Compound & Symmetry & Theory & Result \\
\hline
FeNiO$_{3}$ & R3, rhombohedral & r2SCAN+U and HSE06 & elastic stiffness C15 3.3 GPa \\
Tl$_{2}$CO$_{3}$ & C2/m, monoclinic & r2SCAN+rVV10 & elastic stiffness C46 1.2 GPa \\
V$_{2}$Zr$_{2}$C$_{3}$ & C2/m, monoclinic & r2SCAN meta-GGA & elastic stiffness C46 -18.3 GPa \\
Ta$_{2}$ScC$_{3}$ & Immm, orthorhombic & r2SCAN meta-GGA & elastic stiffness C44 200 GPa; elastic stiffness C55 238 GPa; elastic stiffness C66 204 GPa \\
BiSnLa$_{4}$Te$_{2}$ & P2/m, monoclinic & r2SCAN+rVV10 & elastic stiffness C11 90.7 GPa; elastic stiffness C12 28.0 GPa; elastic stiffness C13 41.6 GPa; elastic stiffness C22 94.8 GPa; elastic stiffness C23 43.1 GPa; elastic stiffness C33 80.0 GPa \\
Pd6Cu5Ge & Cmmm & r2SCAN meta-GGA & elastic stiffness C11 282 GPa; elastic stiffness C12 83.4 GPa; elastic stiffness C13 158 GPa; elastic stiffness C22 276 GPa; elastic stiffness C23 160 GPa; elastic stiffness C33 205 GPa \\
MnCrHf & Imma, orthorhombic & r2SCAN meta-GGA & elastic stiffness C11 241 GPa; elastic stiffness C12 17.1 GPa; elastic stiffness C13 49.7 GPa; elastic stiffness C22 255 GPa; elastic stiffness C23 47.0 GPa; elastic stiffness C33 154 GPa \\
ThSiS & I4/mmm, tetragonal & r2SCAN meta-GGA & elastic stiffness C11 198 GPa; elastic stiffness C12 61.8 GPa; elastic stiffness C13 66.9 GPa; elastic stiffness C33 184 GPa; elastic stiffness C44 66.4 GPa; elastic stiffness C66 77.6 GPa \\
Al$_{4}$CuIrSc$_{2}$ & Amm2, orthorhombic & r2SCAN meta-GGA & elastic stiffness C11 171 GPa; elastic stiffness C12 101 GPa; elastic stiffness C13 68.1 GPa; elastic stiffness C22 208 GPa; elastic stiffness C23 64.1 GPa; elastic stiffness C33 208 GPa \\
Au$_{4}$SrGe$_{2}$ & C2/m, monoclinic & r2SCAN meta-GGA & elastic stiffness C44 10.9 GPa; elastic stiffness C55 46.7 GPa; elastic stiffness C66 47.1 GPa; elastic stiffness C15 -1.1 GPa; elastic stiffness C25 1.0 GPa; elastic stiffness C35 -4.2 GPa \\
Zn$_{4}$Au$_{3}$Ag$_{2}$ & C2/m, monoclinic & r2SCAN meta-GGA & elastic stiffness C11 185 GPa; elastic stiffness C12 102 GPa; elastic stiffness C13 83.7 GPa; elastic stiffness C22 186 GPa; elastic stiffness C23 85.5 GPa; elastic stiffness C33 180 GPa \\
V$_{3}$AsO$_{9}$ & Cc, monoclinic & r2SCAN meta-GGA & elastic stiffness C44 5.0 GPa; elastic stiffness C55 9.9 GPa; elastic stiffness C66 9.9 GPa; elastic stiffness C15 0.8 GPa; elastic stiffness C25 3.7 GPa; elastic stiffness C35 -0.8 GPa \\
Mn$_{2}$Te$_{3}$ & P2$_{1}$/m, monoclinic & r2SCAN meta-GGA & elastic stiffness C11 57.0 GPa; elastic stiffness C12 21.7 GPa; elastic stiffness C13 26.1 GPa; elastic stiffness C22 67.5 GPa; elastic stiffness C23 27.9 GPa; elastic stiffness C33 55.1 GPa \\
Cu$_{3}$PS$_{4}$ & I$\bar{4}$2m, tetragonal & r2SCAN meta-GGA & elastic stiffness C11 122 GPa; elastic stiffness C12 70.3 GPa; elastic stiffness C13 74.5 GPa; elastic stiffness C33 119 GPa; elastic stiffness C44 51.5 GPa; elastic stiffness C66 49.3 GPa \\
Cs$_{2}$CdCr$_{4}$O$_{14}$·2H$_{2}$O & P$\bar{1}$, triclinic & r2SCAN meta-GGA & elastic stiffness C44 8.7 GPa; elastic stiffness C55 11.2 GPa; elastic stiffness C66 6.8 GPa; elastic stiffness C14 0.3 GPa; elastic stiffness C15 1.7 GPa; elastic stiffness C16 -3.0 GPa \\
Ga$_{2}$Sr$_{2}$BaSi$_{2}$ & Immm, orthorhombic & r2SCAN meta-GGA & elastic stiffness C11 111 GPa; elastic stiffness C12 17.5 GPa; elastic stiffness C13 19.3 GPa; elastic stiffness C22 86.7 GPa; elastic stiffness C23 27.1 GPa; elastic stiffness C33 90.4 GPa \\